At the r2SCAN with HSE06 band edges level, a selenium-on-zinc antisite defect (SeZn) in tetragonal ordered Mg<sub>0.25</sub>Zn<sub>0.75</sub>Se (space group I-42m) (at (0, 0, 0.5) on the 2b Wyckoff position) shows a zero phonon line (hole capture at charge -1) of 1.85 eV, a relaxation energy (hole capture at charge -1) of 0.87 eV, an emission peak if radiative (hole capture at charge -1) of 0.98 eV and an emission width at 300 K (hole capture at charge -1) of 0.51 eV. At the r2SCAN+U level, hexagonal BaMn(CO<sub>3</sub>)F<sub>2</sub> (space group P6<sub>3</sub>/m) shows a theoretical band gap of 4.57 eV. At the r2SCAN+U level, monoclinic Cs<sub>3</sub>VF<sub>6</sub> (space group P2<sub>1</sub>/c) shows a volume of 21.2 Å³ per atom. According to DFT (r2SCAN), monoclinic Lu<sub>2</sub>Ti<sub>2</sub>O<sub>7</sub> (space group P2<sub>1</sub>) has an electronic permittivity of 5.05, an ionic permittivity of 23.5, a refractive index of 2.25, a birefringence of 0.083, a reflectance below the gap of 0.148 and an electronic polarisability of 17.1 Å³ per formula unit.